First-principles data

1. Zn2SnS4 (I-42m, no. 121): a thermal average over PBEsol's bands (fitted to HSE06's, with spin-orbit coupling) m*h,cond (HSE06 bands) 1.115 m0
2. WS2 (P63/mmc), carriers: holes: a thermal average over PBEsol's bands (fitted to HSE06's) m*h,cond (HSE06 bands) 0.547 m0
3. Al5As3Se3 (Cm, no. 8), carriers: holes: a thermal average over PBEsol's bands (fitted to HSE06's, with spin-orbit coupling) m*h,cond (HSE06 bands) 0.946 m0